Simulation summary

We ran r2SCAN+rVV10 on stannic oxide [Pbca, #61] and found that its volume of the unit cell is 260.4 Å³, its number of formula units Z is 8 and its volume per atom is 10.85 Å³.
When the Ba-Pd-Cu compound Ba₃Pd₃Cu [C2/m, #12] is calculated with MACE-MPA-0 (machine-learned potential), the volume of the conventional unit cell is 823.2 Å³, the number of atoms in the cell is 28 and the volume per atom is 29.40 Å³.
We ran SG4 on ordered CdSe₀.₅S₀.₅ [P3m1, #156] and found that its unit cell volume (4 atoms) is 106.0 Å³.
When Mg2Nb3W5 [P4/nmm] is calculated with r2SCAN, the conventional cell volume is 1419 Å³ and the number of atoms in the cell is 80.
When ferroelectric LiTaO3 [R3c] is calculated with SevenNet-l3i5+D3(BJ) (machine-learned potential), the volume of the conventional unit cell (hexagonal axes) is 318.8 Å³, the number of atoms in the cell is 30 and the volume per atom is 10.63 Å³.
We ran PBEsol on Sb₄SSe₅ [C2/m, #12] and found that its cell volume V is 547.0 Å³, its number of formula units Z is 2 and its volume per atom is 27.35 Å³.
We ran LDA on Ga₂N (gallium nitride) [P6₃mc, #186] and found that its conventional cell volume (Z = 2) is 72.06 Å³.
We ran PET-MAD-S 1.6+D3(BJ) (machine-learned potential) on MgZnSe₂ (magnesium zinc selenide) [P3m1, #156] and found that its cell volume is 96.45 Å³, its number of formula units Z is 1 and its volume per atom is 24.11 Å³.
When ThRuC₆ (thorium ruthenium carbide) [P6/mmm, #191] is calculated with r2SCAN+rVV10, the unit-cell volume (Z = 2) is 191.4 Å³ and the volume per atom is 11.96 Å³.
When HoCd2NbO6 [P21] is calculated with r2SCAN, the unit cell volume is 253.4 Å³ and the number of atoms in the cell is 20.
When K₃LiPt₂O₆ (potassium lithium platinum oxide) [C2/m, #12] is calculated with PBE, the volume of the unit cell is 314.4 Å³ and the number of formula units Z is 2.
We ran r2SCAN on Ti₂Mo₂Rh₂C₂N [P6₃mc, #186] and found that its volume of the conventional unit cell (18 atoms) is 209.7 Å³.
When the Ba-Al-Sn compound BaAlSn₃ [Cmcm, #63] is calculated with r2SCAN, the cell volume V is 595.8 Å³ and the number of atoms in the cell is 20.
We ran rVV10 on In2Ge2O5 [P-3m1] and found that its conventional cell volume (Z = 1) is 125.6 Å³.
When LiGeSiN3 [Cc] is calculated with r2SCAN, the conventional cell volume is 248.9 Å³ and the number of formula units Z is 4.
When Pb₂₇PdTi₂O₃₃ (lead palladium titanium oxide) [P1, #1] is calculated with r2SCAN+rVV10, the unit cell volume is 1124 Å³, the number of formula units Z is 1 and the volume per atom is 17.84 Å³.
We ran r2SCAN on Cu₃MgS₈ (copper magnesium sulfide) [R3̄, #148] and found that its cell volume V (hexagonal axes) is 605.9 Å³, its number of formula units Z is 3 and its volume per atom is 16.83 Å³.
We ran PET-OMAD-S (machine-learned potential) on Cd₂Zn₃S₅ (cadmium zinc sulfide) [R3m, #160] and found that its cell volume (hexagonal axes) is 640.3 Å³ and its number of formula units Z is 3.
We ran r2SCAN on the Zr-Tc-Au compound Zr₂TcAu [Fm3̄m, #225] and found that its conventional cell volume is 300.3 Å³ and its number of atoms in the cell is 16.
We ran r2SCAN on L10 MnPd [P4/mmm, #123] and found that its cell volume (Z = 1) is 29.48 Å³.
We ran r2SCAN+rVV10 on B4N3Sb [Amm2] and found that its cell volume (32 atoms) is 484.4 Å³.
When Sc₆C₂AsSe₃ [C2/m, #12] is calculated with r2SCAN, the volume of the conventional unit cell (24 atoms) is 426.2 Å³.
We ran rSCAN on wurtzite indium(III) phosphide and found that its unit-cell volume is 102.7 Å³ and its number of formula units Z is 2.
We ran r2SCAN+rVV10 on CsTlF₃ (cesium thallium fluoride) [Fm3̄m, #225] and found that its unit cell volume (Z = 8) is 855.6 Å³.
When AlB4P5 [Imm2] is calculated with MACE-MPA-0 (machine-learned potential), the volume of the unit cell is 259.3 Å³, the number of formula units Z is 2 and the volume per atom is 12.97 Å³.
When CsCuVF₆ (cesium copper vanadium fluoride) [C2/c, #15] is calculated with PBE+U, the cell volume V is 598.7 Å³ and the number of atoms in the cell is 36.
When Sr4Zn [Pm-3m] is calculated with WC, the volume of the unit cell is 214.6 Å³ and the number of atoms in the cell is 5.
When Al3As2Sb [P-3m1] is calculated with r2SCAN, the volume of the unit cell is 119.6 Å³ and the number of atoms in the cell is 6.
We ran r2SCAN+rVV10 on Pb₂H₂Cl₄ [P2₁/c, #14] and found that its unit cell volume is 411.2 Å³, its number of atoms in the cell is 16 and its volume per atom is 25.70 Å³.
When K₂H₂TeO₅ [P1̄, #2] is calculated with r2SCAN, the conventional cell volume is 279.4 Å³, the number of atoms in the cell is 20 and the volume per atom is 13.97 Å³.
We ran r2SCAN on Ca₄Ga₇AlO₁₆ (calcium gallium aluminum oxide) [Pm, #6] and found that its unit cell volume is 284.2 Å³ and its number of formula units Z is 1.
When the Li-Mn-Co-Sn compound LiMnCoSn [F4̄3m, #216] is calculated with r2SCAN, the volume of the conventional unit cell is 228.2 Å³ and the number of formula units Z is 4.